GFN1-xTB (tight binding) run on indium nitride (InN) [P63/mmc] finished: cell volume = 60.61 Å³, number of atoms in the cell = 4
PBE run on rock-salt yttrium phosphide finished: cell volume = 181.9 Å³, number of formula units Z = 4
PET-OMAD-S (machine-learned potential) run on MgZn2O3 (magnesium zinc oxide) [Imm2] finished: cell volume (Z = 2) = 142.1 Å³
r2SCAN run on CaGaSnN3 (calcium gallium tin nitride) [R3m] finished: cell volume (hexagonal axes, 18 atoms) = 226.3 Å³
r2SCAN run on silver(II) oxide (AgO) [P6222] finished: cell volume (Z = 3) = 77.76 Å³, volume per atom = 12.96 Å³
optB88-vdW run on LaAuS3 (lanthanum gold sulfide) [P21/m] finished: cell volume (Z = 2) = 251.4 Å³
SevenNet-0+D3(BJ) (machine-learned potential) run on ScGaAlN3 [Cc] finished: cell volume = 285.7 Å³, number of formula units Z = 4
r²SCAN+SOC run on Ta2MoSi2 [P4/mbm] finished: cell volume = 151.7 Å³, number of atoms in the cell = 10
r2SCAN run on intermetallic Y2MgAg4Al3 [P-4m2] finished: cell volume = 204.1 Å³, number of atoms in the cell = 10
HSE06 run on MgAu2SiTe4 [I-42m] finished: cell volume = 489.0 Å³, number of formula units Z = 2
PET-OMat-S (machine-learned potential) run on T2-Mo5B2Si finished: cell volume (32 atoms) = 406.2 Å³
r2SCAN run on A15 V3Ir finished: cell volume = 107.6 Å³, number of formula units Z = 2
r2SCAN run on intermetallic Pd2CoSn [F-43m] finished: cell volume (16 atoms) = 248.2 Å³
PBEsol run on RaCaBr4 (radium calcium bromide) [C2/m] finished: cell volume (12 atoms) = 408.1 Å³
revPBE run on Ta3VS10 (tantalum vanadium sulfide) [Pm] finished: cell volume (14 atoms) = 335.1 Å³
r2SCAN run on GeSe2 [P6222] finished: cell volume (Z = 3) = 312.3 Å³